Calculated properties

DFT (r2SCAN) run on Mg3Ca (space group Fm-3m) finished: shear modulus = 19.2 GPa, elastic modulus = 48.1 GPa, Poisson ratio = 0.25, ρ = 1.81 g/cm³, bulk modulus B = 32.3 GPa, universal elastic anisotropy (A_U) = 2.4
DFT (r2SCAN) run on V2TaAg2S6 (space group P-1) finished: shear modulus = 20.1 GPa, elastic modulus = 53.9 GPa, Poisson ratio = 0.34, ρ = 5.25 g/cm³, bulk modulus B = 50.3 GPa, universal elastic anisotropy (A_U) = 5.2
DFT (r2SCAN) run on MnCo3N4 (space group I-42m) finished: shear modulus = 64.2 GPa, elastic modulus = 169 GPa, Poisson ratio = 0.32, ρ = 6.03 g/cm³, bulk modulus B = 156 GPa, universal elastic anisotropy (A_U) = 0.52
r2SCAN+rVV10 run on ordered Ba0.8Sr0.2S (space group Immm) finished: shear modulus = 27.9 GPa, elastic modulus = 70.0 GPa, Poisson ratio = 0.26, ρ = 4.19 g/cm³, bulk modulus B = 47.7 GPa, universal elastic anisotropy (A_U) = 0.88
DFT (r2SCAN) run on Sn2Cu2HfY (space group P-3m1) finished: shear modulus = 56.3 GPa, elastic modulus = 141 GPa, Poisson ratio = 0.25, ρ = 8.68 g/cm³, bulk modulus B = 91.5 GPa, universal elastic anisotropy (A_U) = 0.66
r2SCAN+U run on FeB2O4 (space group P-1) finished: shear modulus = 87.8 GPa, elastic modulus = 226 GPa, Poisson ratio = 0.29, ρ = 4.14 g/cm³, bulk modulus B = 167 GPa, universal elastic anisotropy (A_U) = 1.3
r2SCAN+U run on NiMgO3 (space group R-3) finished: shear modulus = 102 GPa, elastic modulus = 259 GPa
DFT (r2SCAN) run on RbCrO3Cl (space group P21/c) finished: shear modulus = 8.2 GPa, elastic modulus = 20.8 GPa, Poisson ratio = 0.28, ρ = 3.00 g/cm³, bulk modulus B = 15.1 GPa, universal elastic anisotropy (A_U) = 0.60